DFT results

According to the study of adsorption in HSE06 (starting from r²SCAN's structures), a (311̄)-oriented surface of Sc₂Ti₂N₃ (C2/m) has an adsorption energy of H by HSE06 of -0.904 eV.